Simulation summary

Crystal, Symmetry, Theory, Result
NbIrCo4, F-43m, DFT-HSE06, volume 12.8 Å³ per atom
Na3LuCl6, R3, r2SCAN+SOC, volume 25.5 Å³ per atom
infinite-layer LaNiO₂, -, r2SCAN+U, rms displacement along one axis at 298 K (La) 0.076 Å; rms displacement along one axis at 298 K (Ni) 0.077 Å; rms displacement along one axis at 298 K (O) 0.088 Å
Ta3C2, R-3m, DFT-r2SCAN, reflectance (450 nm) 50 %; reflectance (550 nm) 53 %; reflectance (633 nm) 56 %; reflectance (650 nm) 55 %